{"formula": "IrLi8O6", "sg": "R-3", "xc": "DFT-HSE06", "calculated Eg [eV]": 1.60}
{"formula": "Ba2NpS6U", "sg": "P2_1/c", "xc": "DFT-HSE06", "calculated Eg [eV]": 1.12}
{"formula": "FeNiSi", "sg": "Pnma", "xc": "DFT-HSE06", "calculated Eg [eV]": 0.00}
{"formula": "F7FrY2", "sg": "Cmmm", "xc": "DFT-HSE06", "calculated Eg [eV]": 8.49}
{"formula": "LaPbPd(10-10) surface", "sg": "P-62m", "case": "20.1 Å thick film", "xc": "DFT-PBEsol", "calculated Eg [eV]": 0.00}
{"formula": "Ca3Fe2Cu2As4", "sg": "P2/c", "xc": "DFT-HSE06", "calculated Eg [eV]": 0.00}
{"formula": "alpha-O8P2Zn3", "xc": "DFT-HSE06", "calculated Eg [eV]": 5.58}
{"formula": "BaSr2IrO6", "sg": "C2/m", "xc": "DFT-HSE06", "calculated Eg [eV]": 1.65}
{"formula": "Co3NiSe4", "sg": "P-43m", "xc": "DFT-r2SCAN", "calculated Eg [eV]": 0.00}
{"formula": "CsF3RbTl", "sg": "P2_1/m", "xc": "DFT-HSE06", "calculated Eg [eV]": 4.34}
{"formula": "GdV0.75Ga0.25O3", "sg": "Pnma", "case": "substitutionally disordered alloy", "xc": "DFT-HSE06", "calculated Eg [eV]": 2.49}
{"formula": "BeCdAs4", "sg": "F222", "xc": "r2SCANh", "calculated Eg [eV]": 1.68}
{"formula": "AgAl2Cu4Ni", "sg": "Pm", "case": "with the lattice vectors of AgCu4NiSn2", "xc": "DFT-r2SCAN", "calculated Eg [eV]": 0.00}
{"formula": "AlMn2W", "sg": "Fm-3m", "xc": "DFT-r2SCAN", "calculated Eg [eV]": 0.00}
{"formula": "Ca3MgO4", "sg": "Cmmm", "xc": "mTASK", "calculated Eg [eV]": 6.03}
{"formula": "Na2Ba2UO2S4", "sg": "P-1", "case": "+4.5% biaxial strain in the (001) plane", "xc": "DFT-HSE06", "calculated Eg [eV]": 2.67}
{"formula": "CsF6GdRb2", "sg": "C2/m", "xc": "DFT-HSE06", "calculated Eg [eV]": 7.64}
{"formula": "Cs2F6InLi", "sg": "Fm-3m", "xc": "DFT-HSE06", "calculated Eg [eV]": 7.71}
{"formula": "PS2SeZn", "sg": "P-1", "xc": "DD-RSH-CAM", "calculated Eg [eV]": 3.36}
{"formula": "MgAg2Sn", "sg": "P4/mmm", "xc": "DFT-HSE06", "calculated Eg [eV]": 0.00}
{"formula": "WRuIr2", "sg": "P4/mmm", "xc": "MS2", "calculated Eg [eV]": 0.00}
{"formula": "Al5As3Se3", "sg": "Pmm2", "case": "at 2 GPa", "xc": "DD-r2SCANH", "calculated Eg [eV]": 2.27}
{"formula": "eta carbide (CFe2)", "xc": "DFT-PBEsol", "calculated Eg [eV]": 0.00}
{"formula": "Fe4Nb2NiZr", "sg": "R3m", "xc": "DFT-r2SCAN", "calculated Eg [eV]": 0.00}